Compound & Space group & System & Method & Remark & Result \\
\hline
silver zinc indium telluride AgZn$_2$InTe$_4$ & I$\bar{4}$2m, No. 121 & - & r²SCAN, harmonic, at constant volume & - & harmonic phonon specific heat C$_{ph}$ at 298 K using the r2SCAN functional 193.6 J/(mol K) \\
intermetallic V$_6$Rh$_5$Pt & Immm, No. 71 & - & r2SCAN & - & formation energy relative to the convex hull 25 meV atom⁻¹; cohesive energy 5.53 eV per atom; density of states at the Fermi energy 0.77 per eV per atom; γ$_{bare}$ 21.8 mJ/(mol K²); theoretical density 10.29 g/cm^3; formation energy with SOC -0.456 eV per atom \\
Y7NiSe5 & Cmcm & - & r2SCAN & - & formation energy relative to the convex hull 59 meV atom⁻¹; cohesive energy 5.15 eV per atom; density of states at the Fermi energy 0.50 per eV per atom; γ$_{bare}$ 15.5 mJ/(mol K²); theoretical density 5.59 g/cm^3 \\
intermetallic HfZrMoIr & F$\bar{4}$3m, No. 216 & - & PBEsol+DMFT & - & Sommerfeld coefficient γ 12.260 mJ/(mol K²) \\
BCl$_{2}$KO$_{3}$Zn$_{2}$ & R32, #155 & - & r2SCAN & - & S$_{vib}$ at 50 K 35.1 J/(mol K); S$_{vib}$ at 100 K 92.7 J/(mol K); S$_{vib}$ at 200 K 182.7 J/(mol K); S$_{vib}$ at 298 K 247.5 J/(mol K); S$_{vib}$ at 600 K 379.8 J/(mol K); S$_{vib}$ at 1000 K 487.8 J/(mol K) \\
TaNb2Ru & P4/mmm & - & r2SCAN & - & formation energy relative to the convex hull 58 meV atom⁻¹; cohesive energy 7.00 eV per atom; density of states at the Fermi energy 0.46 per eV per atom; γ$_{bare}$ 4.32 mJ/(mol K²); theoretical density 11.61 g/cm^3; formation energy with SOC -0.224 eV per atom \\
intermetallic Ni$_5$AuGa$_4$ & P4/mmm, No. 123 & - & r2SCAN & - & formation energy relative to the convex hull 54 meV atom⁻¹; cohesive energy 4.10 eV per atom; density of states at the Fermi energy 0.45 per eV per atom; γ$_{bare}$ 10.7 mJ/(mol K²); theoretical density 10.38 g/cm^3; formation energy with SOC -0.297 eV per atom \\
Y$_2$NS & R3m, No. 160 & - & r2SCAN & - & formation energy relative to the convex hull 67 meV atom⁻¹; cohesive energy 6.04 eV per atom; density of states at the Fermi energy 0.26 per eV per atom; γ$_{bare}$ 2.44 mJ/(mol K²); theoretical density 5.16 g/cm^3 \\
intermetallic IrRu$_3$ & P6$_3$/mmc, No. 194 & - & PBEsol & - & coefficient of linear expansion at 300 K averaged over the three principal axes 5.733 ppm/K; mean Gruneisen parameter ⟨γ⟩ (300 K) 2.145; C$_P$(T = 300 K) 95.68 J/(mol K); entropy at 298.15 K 115.08 J/(mol K) \\
intermetallic Rh$_5$CuGa$_4$ & P4/mmm, No. 123 & - & r2SCAN & - & formation energy relative to the convex hull 42 meV atom⁻¹; cohesive energy 4.86 eV per atom; density of states at the Fermi energy 0.30 per eV per atom; γ$_{bare}$ 7.0 mJ/(mol K²); theoretical density 10.66 g/cm^3 \\
intermetallic BaAg$_3$In$_4$ & P4/mmm, No. 123 & - & r2SCAN & - & formation energy relative to the convex hull 62 meV atom⁻¹; cohesive energy 2.79 eV per atom; density of states at the Fermi energy 0.44 per eV per atom; γ$_{bare}$ 8.24 mJ/(mol K²); theoretical density 7.41 g/cm^3 \\
intermetallic CaCuGa$_2$ & Cmcm, No. 63 & - & r2SCAN & - & formation energy relative to the convex hull 21 meV atom⁻¹; cohesive energy 3.34 eV per atom; density of states at the Fermi energy 0.28 per eV per atom; γ$_{bare}$ 2.64 mJ/(mol K²); theoretical density 5.46 g/cm^3 \\
intermetallic RhPt$_2$Sn$_4$ & R$\bar{3}$m, No. 166 & - & r2SCAN & - & formation energy relative to the convex hull 33 meV atom⁻¹; cohesive energy 4.75 eV per atom; density of states at the Fermi energy 0.34 per eV per atom; γ$_{bare}$ 5.60 mJ/(mol K²); theoretical density 10.98 g/cm^3; formation energy with SOC -0.468 eV per atom \\
intermetallic Zr$_2$AuGa$_3$ & Cm, No. 8 & - & r2SCAN & - & formation energy relative to the convex hull 16 meV atom⁻¹; cohesive energy 4.53 eV per atom; density of states at the Fermi energy 0.39 per eV per atom; γ$_{bare}$ 5.58 mJ/(mol K²); theoretical density 9.12 g/cm^3; formation energy with SOC -0.661 eV per atom \\
gallium molybdenum oxide Ga$_2$MoO$_6$ & P4$_2$/mnm, No. 136 & - & r²SCAN+U+rVV10, harmonic, at constant volume & - & harmonic isochoric heat capacity at 298 K from r2SCAN with a Hubbard U correction 165.6 J/(mol K) \\
Sr$_2$Fe$_2$OSe$_2$F$_2$ & I4/mmm, No. 139 & - & r2SCAN & - & constant-volume heat capacity at 50 K 59.4 J/(mol K); constant-volume heat capacity at 100 K 132.3 J/(mol K); constant-volume heat capacity at 200 K 189.9 J/(mol K); constant-volume heat capacity at 298 K 207.0 J/(mol K); constant-volume heat capacity at 600 K 219.6 J/(mol K); constant-volume heat capacity at 1000 K 223.2 J/(mol K) \\
Ag2TeSe4 & Pbam & - & r²SCAN+rVV10 & - & formation energy relative to the convex hull 89 meV atom⁻¹; cohesive energy 2.79 eV per atom; density of states at the Fermi energy 0.50 per eV per atom; γ$_{bare}$ 8.26 mJ/(mol K²); theoretical density 6.36 g/cm^3; formation energy with SOC 0.015 eV per atom \\
titanium chromium germanide Ti$_2$CrGe$_6$ & C222, No. 21 & - & r2SCAN & - & formation energy relative to the convex hull 106 meV atom⁻¹; cohesive energy 4.21 eV per atom; density of states at the Fermi energy 0.31 per eV per atom; γ$_{bare}$ 6.57 mJ/(mol K²); theoretical density 6.94 g/cm^3 \\
barium tantalum oxide Ba$_2$Ta$_{15}$O$_{32}$ & R$\bar{3}$, No. 148 & - & r2SCAN & - & constant-volume heat capacity at 50 K 162 J/(mol K); constant-volume heat capacity at 100 K 402 J/(mol K); constant-volume heat capacity at 200 K 755 J/(mol K); constant-volume heat capacity at 298 K 941 J/(mol K); constant-volume heat capacity at 600 K 1137 J/(mol K); constant-volume heat capacity at 1000 K 1191 J/(mol K) \\
hafnium silicide Hf$_5$Si$_4$ & P4$_1$2$_1$2, No. 92 & - & r²SCAN, harmonic & - & S$_{vib}$(298 K, r2SCAN) 264.6 J/(mol K); max. phonon frequency at q = 0 (r2SCAN, without NAC) 414 cm⁻¹; r²SCAN minimum phonon frequency (negative if imaginary, otherwise set to 0) 0 cm⁻¹; r2SCAN wavenumber of the lowest Γ-point optical phonon (negative when imaginary) 64 cm⁻¹; average phonon frequency ⟨ω⟩ calculated with r2SCAN 214 cm⁻¹; ZPVE (r²SCAN) 39.8 meV atom⁻¹ \\
a-Al$_{0.76}$Si$_{0.24}$O$_x$N$_y$ (N/(N+O) = 0.37) & - & - & r²SCAN+rVV10 & a learned potential made the glass & vibrational entropy S$_{vib}$ at 300 K 1.47 k_B per atom; zero-point energy 96.6 meV atom⁻¹ \\
intermetallic Ti$_2$Ni & I4/mmm, No. 139 & - & r²SCAN+DMFT at 600 K with a fixed double counting & - & magnetic-ion PDOS normalized to the total DOS at the poorer DMFT gap edge (0 when the gap is absent or determined by a wide band) 0.00 %; electronic heat capacity coefficient by DMFT 5.61 mJ/(mol K²) \\
chromium iridium telluride CrIrTe & Cmcm, No. 63 & +1.2% shear deformation between [010] and [001] & PBEsol+DMFT & - & Sommerfeld coefficient γ 3.426 mJ/(mol K²) \\
copper nickel sulfide CuNiS$_2$ & P6$_3$/mmc, No. 194 & - & PBEsol+DMFT & - & Sommerfeld coefficient γ 7.220 mJ/(mol K²) \\
PdSc2O4 & Cmce & - & PET-MAD, harmonic, on a structure that the potential relaxed and DFT didn't & - & ω$_{upper}$/ω$_{lower}$ of the lowest phonon gap (MLIP, 1 if none) 1; MLIP zero-point energy E$_{ZPE}$ 68.3 meV atom⁻¹; harmonic lattice entropy at 298 K from ML force field phonons 122.5 J/(mol K) \\
copper titanium oxide CuTiO$_2$ & Pmma, No. 51 & - & PET-MAD, harmonic, on a structure that the potential relaxed and DFT didn't & - & ω$_{upper}$/ω$_{lower}$ of the lowest phonon gap (MLIP, 1 if none) 1; MLIP zero-point energy E$_{ZPE}$ 59.4 meV atom⁻¹; harmonic lattice entropy at 298 K from ML force field phonons 87.2 J/(mol K) \\
barium vanadium fluoride BaVF$_7$ & P2$_1$/m, No. 11 & - & r2SCAN & - & constant-volume heat capacity at 50 K 51.3 J/(mol K); constant-volume heat capacity at 100 K 92.7 J/(mol K); constant-volume heat capacity at 200 K 152.1 J/(mol K); constant-volume heat capacity at 298 K 182.7 J/(mol K); constant-volume heat capacity at 600 K 212.4 J/(mol K); constant-volume heat capacity at 1000 K 219.6 J/(mol K) \\
indium cobalt bismuth antimonide In$_4$Co$_4$BiSb$_3$ & P$\bar{4}$3m, No. 215 & - & PBEsol+DMFT & - & Sommerfeld coefficient γ 16.97 mJ/(mol K²) \\
Ca$_5$Si$_2$N$_6$ & C2/c, No. 15 & - & r2SCAN & - & S$_{vib}$ at 50 K 13 J/(mol K); S$_{vib}$ at 100 K 55 J/(mol K); S$_{vib}$ at 200 K 152 J/(mol K); S$_{vib}$ at 298 K 238 J/(mol K); S$_{vib}$ at 600 K 426 J/(mol K); S$_{vib}$ at 1000 K 584 J/(mol K) \\
lanthanum iridium germanide LaIr$_2$Ge$_2$ & P4/nmm, No. 129 & - & r2SCAN & - & constant-volume heat capacity at 50 K 46.0 J/(mol K); constant-volume heat capacity at 100 K 88.0 J/(mol K); constant-volume heat capacity at 200 K 113.0 J/(mol K); constant-volume heat capacity at 298 K 119.0 J/(mol K); constant-volume heat capacity at 600 K 123.5 J/(mol K); constant-volume heat capacity at 1000 K 124.0 J/(mol K) \\
In2SnS & I-42d & - & r²SCAN+rVV10 & - & S$_{vib}$ at 50 K 32.0 J/(mol K); S$_{vib}$ at 100 K 70.8 J/(mol K); S$_{vib}$ at 200 K 127.6 J/(mol K); S$_{vib}$ at 298 K 164.8 J/(mol K); S$_{vib}$ at 600 K 232.8 J/(mol K); S$_{vib}$ at 1000 K 283.6 J/(mol K) \\
Y2Pd4InSi3 & P-4m2 & - & r2SCAN & - & formation energy relative to the convex hull 67 meV atom⁻¹; cohesive energy 4.97 eV per atom; density of states at the Fermi energy 0.47 per eV per atom; γ$_{bare}$ 11.0 mJ/(mol K²); theoretical density 7.36 g/cm^3 \\